| compound | space group | theory | remark | result |
|---|---|---|---|---|
| SrAuAl6 | P4/mmm | GGA-PBEsol | - | volume of the unit cell 161.1 Å³; number of atoms in the cell 8; volume per atom 20.14 Å³ |
| PtTeS | P31c, no. 159 | r²SCAN+D4 | - | unit-cell volume 1022 Å³; number of atoms in the cell 42 |
| MgZn2O3 | P3m1 | SevenNet-l3i5 (machine-learned potential) | - | volume of the unit cell (Z = 2) 148.3 Å³ |
| L10 PdNi | P4/mmm, no. 123 | GGA-PBE | - | cell volume V 26.48 Å³; number of formula units Z 1 |
| cotunnite-type lead(II) bromide | Pnma, no. 62 | GGA-PBE | - | volume of the conventional unit cell (Z = 4) 509.0 Å³ |
| MgFeAlO4 | P4122 | r²SCAN+U | - | conventional cell volume (Z = 4) 283.6 Å³ |
| ScCN2F | P4/mbm, no. 127 | HSE | - | volume of the conventional unit cell 136.9 Å³; number of formula units Z 2; volume per atom 13.69 Å³ |
| SrInN (strontium indium nitride) | P4/nmm, no. 129 | r²SCAN+D3(BJ)-ATM | - | volume of the conventional unit cell 123.6 Å³; number of atoms in the cell 6; volume per atom 20.59 Å³ |
| RbLuO2 | P63/mmc | r²SCAN+D3(BJ)-ATM | - | cell volume (Z = 2) 128.6 Å³ |
| NiCuAs | F-43m | r²SCAN+rVV10 | - | volume of the conventional unit cell 165.4 Å³; number of formula units Z 4 |
| olivine-type calcium thiosilicate | - | r²SCAN | - | unit-cell volume 690.5 Å³; number of atoms in the cell 28 |
| intermetallic MoW2Pt6Cu3 | Cmmm, no. 65 | PET-OMat-S (machine-learned potential) | - | unit cell volume (24 atoms) 352.2 Å³ |
| copper selenophosphate | Pmn2_1, no. 31 | HSE | - | volume of the conventional unit cell (16 atoms) 332.8 Å³ |
| D022 niobium trialuminide | - | r²SCAN+rVV10 | - | unit cell volume (8 atoms) 125.5 Å³ |
| MgZn5O6 (magnesium zinc oxide) | P-4m2, no. 115 | rigid-ion Morse (force field) | - | conventional cell volume (12 atoms) 173.2 Å³ |
| SrMg5Ge3 (strontium magnesium germanide) | Pnma, no. 62 | r²SCAN | - | volume of the conventional unit cell (36 atoms) 792.0 Å³ |
| Ti4LaSr2LiO12 | I4/mmm, no. 139 | LDA | - | unit cell volume (Z = 2) 453.9 Å³ |
| Au2GeS3 | Cc | SevenNet-0 (machine-learned potential) | doubtful: it relaxed to a cell whose proportions differ from the given one's by over 8% | cell volume 602.4 Å³; number of atoms in the cell 24 |
| Cs2CuMoF6 (cesium copper molybdenum fluoride) | Fm-3m, no. 225 | r²SCAN+U | - | cell volume V 669.6 Å³; number of formula units Z 4; volume per atom 16.74 Å³ |
| MgZn4Se5 | I-4 | r²SCAN | - | volume of the unit cell 468.2 Å³; number of atoms in the cell 20 |
| LuMnFeO4 | Imma | r²SCAN | - | cell volume (Z = 4) 338.2 Å³ |
| RhPdSb | P4/nmm | r²SCAN | - | cell volume (6 atoms) 105.6 Å³; volume per atom 17.60 Å³ |
| HgPb4S3Se2 | I4mm, no. 107 | HSE | - | unit cell volume (Z = 2) 535.4 Å³; volume per atom 26.77 Å³ |
| AgCuCl2 | P3m1 | SevenNet-l3i5+D3(BJ) (machine-learned potential) | - | unit-cell volume 87.16 Å³; number of atoms in the cell 4; volume per atom 21.79 Å³ |
| SrTi2HfO6 (strontium titanium hafnium oxide) | P4/mmm, no. 123 | MACE-MPA-0 (machine-learned potential) | - | cell volume V (10 atoms) 117.9 Å³ |
| intermetallic SrZrPd2 | P4/mmm, no. 123 | r²SCAN | - | unit-cell volume (Z = 1) 88.39 Å³ |
| La2PdN (lanthanum palladium nitride) | Cmcm, no. 63 | r²SCAN | - | unit cell volume 350.9 Å³; number of formula units Z 4; volume per atom 21.93 Å³ |
| AlIn6P3As4 | R3m, no. 160 | r²SCAN | - | unit cell volume (hexagonal axes, 42 atoms) 894.1 Å³; volume per atom 21.29 Å³ |
| C14 ScMn2 | P63/mmc | PET-OMat (a learned potential that was trained on PBE), at its own relaxed structure and not DFT's | - | unit cell volume 168.5 Å³; number of formula units Z 4 |
| Ag6InSn | Fm-3m | GGA-PBEsol | - | volume of the unit cell (32 atoms) 574.2 Å³ |
| Mn8Fe4B | Fd-3m | GGA-PBE | - | cell volume (Z = 8) 1246 Å³; volume per atom 11.98 Å³ |
| Y2CuAl3 | P3m1 | r²SCAN | - | conventional cell volume (6 atoms) 123.7 Å³ |